r2SCAN + spin-orbit coupling predicts that Rh4PdPt8 (C2/m) has an upper limit of the energy product of 36 kJ/m³ and a spin-only saturation magnetization μ₀M_s of 0.43 T.